Simulation summary

C (Fd-3m), Be on C's site next to interstitial C; HSE06 (remark: Be_C–C_i(+2) has rearranged away from the named sites; Be_C–C_i(0) has rearranged away from the named sites); (+2/0) CTL above the VBM 2.81 eV; (+2/0) CTL below the CBM 2.50 eV
2H-tungsten diselenide, complex formed by a missing tungsten atom and a missing tungsten atom; r2SCAN (remark: v_W–v_W(-3) may not be converged); (−2/−3) CTL above the VBM 1.17 eV